DFT results

Ba2ScO3F [P4/nmm, no. 129], lattice parameters set to Ba2YO3F values | r²SCAN | static dielectric constant 42.2
CsPbI2Cl [P4/mmm, no. 123] | r2SCAN+rVV10 | distance to the next valence band 1.17 eV
SrMoON2 [P21/c, no. 14] | r2SCAN + SOC | valence spin splitting 0.00 meV | valence spin splitting coefficient α 0.00 eV Å | conduction spin splitting 0.00 meV | conduction spin splitting coefficient α 0.00 eV Å
Y2Co2Zn [C2/c] | r²SCAN | resistivity times mean free path along worst axis 42.1 ×10⁻¹⁶ Ω m²